Simulation summary

Compound, Space group, System, Theory, Remark, Result
Zr6FeP2, P-62m, -, r²SCAN, -, net magnetic moment μ 0.00 Bohr magnetons per atom
a-Hf0.85Si0.1Ta0.05O2.02, -, -, r2SCAN+rVV10, a learned potential made the glass, electronic contribution to the dielectric constant 4.29; static dielectric constant 19.0
K3PtH5, P4/mbm, -, r²SCAN, -, K RMS displacement per axis at 298 K 0.171 Å; Pt RMS displacement per axis at 298 K 0.130 Å; H RMS displacement per axis at 298 K 0.229 Å
In2AlMoO6, R3, -, r2SCAN+U, -, elastic stiffness constant C11 346 GPa; elastic stiffness constant C12 167 GPa; elastic stiffness constant C13 133 GPa; elastic stiffness constant C33 241 GPa; elastic stiffness constant C44 93.4 GPa; elastic stiffness constant C14 -0.1 GPa
Y3AuIn3Ge2, P-62m, -, r²SCAN, -, number of 5p electrons per indium atom in filled states 2.2; band center ε_5p − E_F of occupied In states -3.71 eV; number of 4s electrons per germanium atom in filled states 1.3; band center ε_4s − E_F of occupied Ge states -8.99 eV; number of 4p electrons per germanium atom in filled states 3.0; band center ε_4p − E_F of occupied Ge states -3.08 eV
ZrTiN2, R-3m, -, r²SCAN, -, phonon free energy at 50 K 66 meV per atom; phonon free energy at 100 K 65 meV per atom; phonon free energy at 200 K 58 meV per atom; phonon free energy at 298 K 43 meV per atom; phonon free energy at 600 K -38 meV per atom; phonon free energy at 1000 K -201 meV per atom
RbAg2InBr6, R3, -, r2SCAN with spin–orbit coupling, -, valence-band spin-splitting energy 36 meV; conduction-electron spin splitting 0.00 meV
amorphous Si64B36 at 2.424 g/cm³, -, -, r2SCAN+rVV10, a learned potential made the glass, isochoric specific heat capacity from harmonic phonons at 500 K 0.992 J/(g K); isochoric specific heat capacity from harmonic phonons at 600 K 1.03 J/(g K)
FeCo2, P4/mmm, (110) surface, r²SCAN, -, γ_surf 2.55 J/m²
Gd3Y13O24, C2, at a temperature of 300 K, r²SCAN, -, lattice heat conductivity 10 W/(m K); κ_L (isotopically pure) 10 W/(m K); lattice contribution to the thermal conductivity with 100 nm grains 4.8 W/(m K); thermal diffusivity due to phonons 4.6 mm²/s; C_V 2.24 MJ/(m³ K); heat-capacity-weighted relative anharmonic linewidth (% of phonon frequency) 1.4
MgGa2Se2S2, R-3m, -, HSE, -, calculated band-gap energy 2.38 eV
BaCeTcN4, P21/m, -, r²SCAN, -, volume 18.2 A^3/atom
cubic Al(111)/trigonal Ba5Ta4O15(0001) stack, -, -, r2SCAN+rVV10, this method failed a lab check: work of separation, work per unit area to separate the interface into two free surfaces 0.54 J/m²
ruarsite (RuAsS), P21/c, -, r²SCAN, -, absolute value of the nuclear quadrupole coupling constant of arsenic 201 MHz; highest zero-field quadrupole resonance frequency of the As nuclei 101 MHz; V_zz(S) -5.09 ×10²¹ V/m²; EFG asymmetry (S) 0.39; absolute value of the nuclear quadrupole coupling constant of sulfur 8.55 MHz; highest zero-field quadrupole resonance frequency of the S nuclei 4.38 MHz
Cl as an interstitial at the interface of TiC(111) on 4H-SiC(000-1), -, 3.05×10¹⁴ per cm², r²SCAN, a lone dopant may differ; an idealized interface; this method failed its lab check on Si and Ge, "interstitial impurity energy in bulk 4H-SiC relative to the main interface site 4.32 eV; interstitial site energy at the interface, referenced to the main interface site 0.00 eV; energy of the interstitial configuration in the interior of the TiC layer, measured from the primary interface site -0.01 eV"
C14H17BrN2, P21, -, r2SCAN+rVV10, -, electron effective mass along b 2.5 mₑ; electron effective mass along [100] 3.7 mₑ; effective electron mass along c* 13 mₑ